DFT results

At the r²SCAN level, tetragonal Ni2FeScC in P4/mmm, tetragonal shows a plasma frequency of 3.23 eV, an RMS Fermi velocity of 3.10 ×10⁵ m/s, a bulk resistivity × electron mean free path of 15.2 ×10⁻¹⁶ Ω m², a ħω_p,min of 3.02 eV, a largest intraband plasma frequency of 3.33 eV and a product of resistivity and electron mean free path along the most favourable axis of 15.1 ×10⁻¹⁶ Ω m².
At the SG4 level, monoclinic Al3Se2S in C2/m, monoclinic (ordered C2/m structure) (remark: doubtful: it includes the strain energy of another functional's geometry) shows a ΔE vs. Immm order of 0.257 meV per atom.
At the r²SCAN level, triclinic ordered Ga1.5Al0.5O3 in P-1, triclinic shows a slope of the CB edge energy vs. temperature at T = 300 K in a fixed cell of -0.24 meV/K, a zero-point shift ΔE_CBM excluding lattice expansion of -162 meV and an electron–phonon renormalisation of the conduction band minimum at 300 K with fixed lattice parameters of -198 meV.
According to r²SCAN, tetragonal Ga2Mg9Ba in I41/amd, tetragonal has a Ga quadrupolar coupling magnitude of 13.3 MHz and a position of the highest-frequency peak in the gallium NQR spectrum of 6.79 MHz.
At the PBEsol level, tetragonal Al3Ni2Pt in P4/mmm, tetragonal shows a density of electronic states g(E) within roughly 0.4 eV on either side of the Fermi level of 0.405 states/eV per atom.
At the r²SCAN+U level, triclinic Fe3Cu2P6TeO24 in P1, triclinic shows a calculated density of 3.71 g/cm³.
According to r²SCAN+rVV10, rhombohedral SbS24Cl3 in R3m, rhombohedral has a formation energy of -0.2 eV/atom.
According to HSE06+SOC, In0.3125Ga0.6875As0.5625Sb0.4375/In0.0625Al0.9375As on In0.25Al0.75As(001) has a conduction band discontinuity ΔEc (positive if higher in In0.0625Al0.9375As) of 0.273 eV, a valence band discontinuity ΔEv (positive if higher in In0.3125Ga0.6875As0.5625Sb0.4375) of 1.11 eV, a theoretical energy gap of In0.3125Ga0.6875As0.5625Sb0.4375 of 0.466 eV and a theoretical energy gap of In0.0625Al0.9375As of 1.85 eV.
According to r²SCAN, MgZn2-type Ni2U (remark: the magnetic order is undecided) has a total magnetic moment per atom of 0.0 μB per atom. In the lab, Ni2U (P63/mmc) shows a saturation moment per atom of 0.04 μB.
According to r²SCAN, Ba2CrO5 in C2/m has a hole effective mass along b of 1.5 m_0 and a hole band mass in a direction inclined at 9° to [001] of 8.8 m_0.
According to r²SCAN, cubic HfMg2O4 in Fd-3m, cubic has a V/N of 11 Å³/atom.
At the r²SCAN+rVV10 level, orthorhombic Bi4In2Sr3 in Pnnm, orthorhombic shows a density of electronic states at εF of 0.017 per eV per atom.
According to r²SCAN, Y4Rh7As6 in Im-3m has an ε″ (interband, 0.5 eV) of 36, an ε″ (interband, 0.75 eV) of 40, an ε″ (interband, 1 eV) of 36, an ε″ (interband, 1.25 eV) of 28, an ε″ (interband, 1.5 eV) of 22 and an ε″ (interband, 2 eV) of 21.
At the r²SCAN level, tetragonal Pd2BaP2 in P4/mmm, tetragonal (remark: metallic, and in good metals electrons carry most of the heat) shows a κel at 300 K from the Wiedemann–Franz relation of 42 W/m-K, a K/G of 2.00, a vl of 4.11 km/s, a transverse sound velocity of 2.25 km/s, an average sound speed v_avg of 2.51 km/s, a Debye characteristic temperature of 271 K and a minimum lattice thermal conductivity κ_min of 0.63 W/m-K.
At the r²SCAN+rVV10 level, amorphous Sn73Ga21Zr6 oxide (remark: a learned potential made the glass) shows a minimum thermal conductivity κ_min at 300 K from the Cahill model of 1.0 W/m-K, a Cahill-Pohl minimum thermal conductivity at high temperature of 1.2 W/m-K, a longitudinal sound velocity of 5.52 km/s and a transverse sound velocity of 2.84 km/s.
According to r²SCAN with HSE06 band edges, F on O's site in Sr4RhTaO8 in Cmmm (site 4i at 0 0.16 0) has an emission bandwidth at 300 K for hole capture by a center of charge 0 of 0.70 eV.
At the r²SCAN+rVV10 level, the cubic TiW(111) [bcc (111)]/trigonal MgI2(01-11) interface (remark: this method failed a lab check: work of separation) shows a work of separation per unit area of 1.27 J/m2.
According to r²SCAN, tetragonal Sn2Pd9V in P4/mmm, tetragonal has a maximum spin moment within an atomic sphere of 1.70 μ_B.
According to r²SCAN, orthorhombic Al4Ga3Zn4 in Amm2, orthorhombic has a shortest Zn–Al distance of 2.63 angstrom, a shortest Zn–Zn distance of 2.65 angstrom, a shortest Zn–Ga distance of 2.70 angstrom and a shortest Ga–Ga distance of 2.76 angstrom.
According to r²SCAN, R-Nb2O5 in C2/m (remark: doubtful: two programs disagree under PBEsol) has a ⟨dNN⟩ of 1.855 angstrom and a smallest first-neighbour distance of oxygen of 1.774 angstrom.
According to r²SCAN, rhombohedral CoBiS2 in R-3m, rhombohedral has a partial DOS of Bi 6s states at EF per eV and Bi atom of 0.034, a partial DOS of Bi 6p states at EF per eV and Bi atom of 0.35, a partial DOS of Co 3d states at EF per eV and Co atom of 0.066 and a partial DOS of S 3p states at EF per eV and S atom of 0.031.
According to r²SCAN+U, Sr2CoScO6 in C2/m has a density of electronic states at εF of 0.28 per eV per atom.
According to r²SCAN+rVV10, triclinic C6H3KN8O9 in P-1, triclinic has an avg. Bader charge (K) of 0.90 e, an avg. Bader charge (C) of 0.63 e, an avg. Bader charge (O) of -0.55 e, an avg. Bader charge (N) of -0.18 e and an avg. Bader charge (H) of 0.59 e.
According to r²SCAN+rVV10 with HSE06 band edges, a cubic BaS(100)/cubic La2O3(110) heterostructure has a valence band discontinuity ΔEv (positive if higher in BaS) of 0.918 eV and a conduction band discontinuity ΔEc (positive if higher in BaS) of -0.927 eV.